When substitutional Sn on the Ga or In site at the In0.25Ga0.75N/GaN(0001) heterointerface (impurity sheet density 2.85×10¹⁴ cm⁻²) is calculated with HSE06, the energy relative to the main interface site (in place of Ga, in the interior of GaN) is 0.27 eV, the energy relative to the main interface site (in place of Ga, in the first atomic layer of GaN) is 0.01 eV, the energy relative to the main interface site (in place of In, in the second atomic layer of In0.25Ga0.75N) is 0.00 eV and the energy relative to the main interface site (in place of In, in the interior of In0.25Ga0.75N) is 0.01 eV. We ran r²SCAN on N in place of Ge at the interface of NiGe(101) on Ge(111) (1.79×10¹⁴ per cm²) (remark: another sort of site lies lower; an idealized interface; this method failed its lab check) and found that its energy relative to the main interface site (as an interstitial, in the interface) is -0.05 eV, its energy relative to the main interface site (in place of Ni, in the interface) is 0.04 eV, its energy relative to the main interface site (in place of Ni, in the interior of NiGe) is 1.10 eV and its energy relative to the main interface site (in place of Ge, in the interior of NiGe) is 1.97 eV. We ran r²SCAN on As-doped MoSi2(110)/Si(001) interface (As on Si site) (impurity sheet density 1.12×10¹⁴ cm⁻²) (remark: an idealized interface; this method failed its lab check) and found that its energy relative to the main interface site (in place of Si, in the interior of MoSi2) is 1.47 eV. We ran r²SCAN on Sc substituting for Co at the CoSi2(001)/Si(001) interface with a half monolayer of Co (impurity sheet density 1.69×10¹⁴ cm⁻²) (remark: another sort of site lies lower; the contact is strongly strained; a lone dopant may differ; an idealized interface; this method failed its lab check) and found that its energy relative to the main interface site (as an interstitial, in the interior of Si) is 2.80 eV, its energy relative to the main interface site (in place of Co, in the interface) is 0.00 eV, its energy relative to the main interface site (as an interstitial, in the interface) is -0.72 eV, its energy relative to the main interface site (in place of Co, in the first atomic layer of CoSi2) is 1.17 eV, its energy relative to the main interface site (in place of Co, in the interior of CoSi2) is 2.65 eV and its energy relative to the main interface site (as an interstitial, in the interior of CoSi2) is 0.84 eV. When substitutional Si on the Ga site at the Pt(110)/β-Ga2O3(100) interface (impurity sheet density 1.89×10¹⁴ cm⁻²) is calculated with HSE06 (remark: a lone dopant may differ; an idealized interface; the same calculation in r2SCAN failed its lab check on Si and Ge), the energy relative to the main interface site (in place of Ga, in the interior of β-Ga2O3) is 1.06 eV, the energy relative to the main interface site (in place of Ga, in the fourth atomic layer of β-Ga2O3) is 0.31 eV and the energy relative to the main interface site (in place of Ga, in the second atomic layer of β-Ga2O3) is 0.00 eV. When As-doped Ti5Si3(10-11)/Si(001) interface (As on Si site) (impurity sheet density 1.69×10¹⁴ cm⁻²) is calculated with r²SCAN (remark: another sort of site lies lower; the contact is strongly strained; an idealized interface; this method failed its lab check), the energy relative to the main interface site (as an interstitial, in the interior of Ti5Si3) is -0.22 eV and the energy relative to the main interface site (in place of Si, in the interior of Ti5Si3) is -0.03 eV. When interstitial Cu at the SiO2/Si(001) interface, graded model (impurity sheet density 1.69×10¹⁴ cm⁻²) is calculated with r²SCAN (remark: energies inside the oxide are probably several eV too high; an idealized interface; this method failed its lab check), the energy relative to the main interface site (as an interstitial, in the interior of Si) is -0.01 eV, the energy relative to the main interface site (as an interstitial, in the interface) is 0.00 eV, the energy relative to the main interface site (in place of O, in the interior of SiO2) is 1.86 eV and the energy relative to the main interface site (as an interstitial, in the interior of SiO2) is 1.97 eV. We ran r²SCAN on Zn impurity on a mixed (Ga,In) site at the interface between TiN(001) and In0.5Ga0.5As(001) (impurity sheet density 1.44×10¹⁴ cm⁻²) (remark: an idealized interface; this method failed its lab check on Si and Ge) and found that its energy relative to the main interface site (in place of In, in the interior of In0.5Ga0.5As) is 0.39 eV, its energy relative to the main interface site (in place of Ga, in the interior of In0.5Ga0.5As) is 0.33 eV, its energy relative to the main interface site (in place of Ga, in the sixth atomic layer of In0.5Ga0.5As) is 0.23 eV, its energy relative to the main interface site (in place of In, in the fourth atomic layer of In0.5Ga0.5As) is 0.11 eV, its energy relative to the main interface site (in place of Ga, in the fourth atomic layer of In0.5Ga0.5As) is 0.00 eV and its energy relative to the main interface site (in place of Ga, in the second atomic layer of In0.5Ga0.5As) is 0.01 eV.